r2SCAN predicts that V6GaAl (Pm-3) has a mean Bader charge on vanadium atoms of 0.28 e, a mean Bader charge on gallium atoms of -1.21 e and a mean Bader charge on aluminum atoms of -0.45 e.